First-principles data

formula, symmetry, theory, result
Sc2Rh5B2As, P4/mbm, DFT (r2SCAN), unscreened plasma frequency 3.69 eV; Fermi-surface rms average of v_F 5.48 ×10⁵ m/s; product of resistivity and mean free path 20.9 ×10⁻¹⁶ Ω m²; min. plasma freq. 1.96 eV; ħω_p (max) 5.77 eV; ρλ along the most favorable axis 8.82 ×10⁻¹⁶ Ω m²
CsDyS4, P4/nbm, r2SCAN+rVV10, volume per atom 25.1 Å³ per atom